Calculated properties

- KC9 (P-62m): r²SCAN crystallographic density Dx 1.90 g cm⁻³, energy above the convex hull of competing phases 16 meV/atom, E_coh 6.97 eV/atom, DOS at the Fermi level 0.25 per eV per atom
- Tb3Cu3Sb4 (I-43d), V on Cu's site, in the growth that favours it most: r2SCAN with HSE06 band edges (remark: further charges may be stable) energy of formation for net charge 0 with the electron chemical potential at the VBM 2.28 eV, energy of formation for net charge -1 with the electron chemical potential at the VBM 2.48 eV, energy of formation for net charge -2 with the electron chemical potential at the VBM 3.60 eV
- SrIn(PO4)2 (C2/m): r²SCAN per-atom electron population of the occupied In(5s) states 0.5, normalized first moment of the occupied In 5s projected density of states about EF -6.32 eV, per-atom electron population of the occupied In(5p) states 0.7, normalized first moment of the occupied In 5p projected density of states about EF -4.71 eV, per-atom electron population of the occupied P(3p) states 1.0, normalized first moment of the occupied P 3p projected density of states about EF -4.63 eV
- LuZr2NiPt2Sn2Bi (C222_1, orthorhombic): HSE06 with spin-orbit coupling offset of the lowest direct bandgap above the fundamental bandgap (HSE06 hybrid functional with spin–orbit interaction) 0.05 eV, spin–orbit lowering of the HSE06 gap Eg 0.09 eV
- Mg6MnAs2 (P-62m, hexagonal): PBEsol lattice constant a 7.163 Å, c 3.985 Å, crystallographic density Dx 3.288 g cm⁻³, average nearest-neighbor distance ⟨dNN⟩ 2.766 Å, shortest As–neighbor distance in the first coordination shell 2.706 Å, first-shell As bond distance (max.) 2.955 Å
- ordered InAs0.25Sb0.75 (I222, orthorhombic): PBEsol volume per atom 25.6 Å³ per atom
- LiCaNb2O6F (I-4m2, tetragonal): r2SCAN shifted to the HSE06 gap ordinary refractive index at 589 nm 2.00, refractive index along the c axis at 589 nm 1.98
- TlAgMnCl4 (P2_1/m, monoclinic): HSE06 calculated minimum direct energy gap 4.45 eV, calculated Eg (with SOC) 4.15 eV
- SrMgIn4Pd2 (Immm): HSE06 softest optical mode frequency at q = 0 (negative if unstable) 64.08 1/cm
- Ti2Si2O7 (C2/m, monoclinic): GW (G0W0 from r2SCAN) calculated VBM–CBM gap 3.10 eV
- CaV3O8 (P21/m): r2SCAN+U formation enthalpy -2.58 eV/atom
- Pm-3m BaMoO3(111) on R-3c TeO3(0001): r2SCAN+rVV10 minimum interfacial distance 1.75 Å, interface dipole (ID) -2.32 eV
- C4H4N8 (P2_1/c, monoclinic): HSE06+D3 (remark: doubtful) harmonic mean of the directional hole effective masses 3.037 mₑ
- C10H12O4N2 (P-1, triclinic): r2SCAN+rVV10 per-atom electron population of the occupied N(2p) states 4.1, DOS-weighted average of E − E_VBM over occupied N 2p states -5.29 eV
- SrMnPtO6 (P312, trigonal), calculated at 300 K: r²SCAN upper cut-off frequency enclosing 50% of the integrated spectral thermal conductivity κ(ω) 65 1/cm, upper cut-off frequency enclosing 90% of the integrated spectral thermal conductivity κ(ω) 178 1/cm
- NaBS2 (R-3c, rhombohedral): r²SCAN formation enthalpy -0.91 eV/atom